First-principles data

## Fe₂Ni₇ (P-62m)
DFT-PBEsol results
unit-cell volume: 95.66 Å³
number of atoms in the cell: 9

## C₃CrNbTa (I4mm)
SevenNet-l3i5 (machine-learned potential) results
volume of the unit cell (Z = 2): 128.3 Å³
volume per atom: 10.69 Å³

## IrO₅W (Amm2)
rMS-RPBEl results
unit cell volume: 186.5 Å³
number of atoms in the cell: 14

## HfCSi2O8 (P3)
DFT-PBEsol results
conventional cell volume (12 atoms): 181.2 Å³
volume per atom: 15.10 Å³

## FeHf₃Ir₂ (P4/mmm)
DFT-PBEsol results
unit cell volume (6 atoms): 98.43 Å³

## ZnSe (C222)
Stillinger-Weber (force field) results
volume of the unit cell: 259.5 Å³
number of formula units Z: 6

## zinc tantalate (ZnTa₂O₆) (P4₂/mnm)
DFT-PBEsol results
cell volume V: 206.6 Å³
number of formula units Z: 2
volume per atom: 11.48 Å³

## germanium diselenide (GeSe₂) (I-42d)
PET-OMAD-S (machine-learned potential) results
cell volume V: 319.6 Å³
number of formula units Z: 4

## tetragonal sodium niobate (P4/mbm)
DFT-r2SCAN results
conventional cell volume (10 atoms): 118.6 Å³

## HfO₄Sn (P-42₁m)
DFT-PBEsol results
cell volume V: 147.7 Å³
number of atoms in the cell: 12

## Al₃BP₃Sb (P3m1)
DFT (LDA) results
volume of the conventional unit cell: 157.0 Å³
number of atoms in the cell: 8

## barium germanate (BaGeO₃) (P2₁/c)
DFT-r2SCAN results
unit cell volume (20 atoms): 353.4 Å³

## ordered HfMo₀.₅W₀.₅O₅ (Pm)
DFT-PBEsol results
conventional cell volume: 178.1 Å³
number of atoms in the cell: 14

## gallium niobate (GaNbO₄) (C2/m)
DFT-r2SCAN results
cell volume: 299.5 Å³
number of formula units Z: 4
volume per atom: 12.48 Å³

## AgGe (Cmcm)
HISS+SOC results
cell volume V (Z = 4): 146.6 Å³

## C₄Hf₃Mo (Pm-3m)
MACE-MPA-0 (machine-learned potential) results
conventional cell volume (Z = 1): 95.70 Å³